{"compound": "VTeSe4", "space_group": "P-1", "system": "sheet, 1 layer", "method": "PBEsol+DMFT", "electronic specific heat coefficient [mJ/(mol K²)]": 6.126}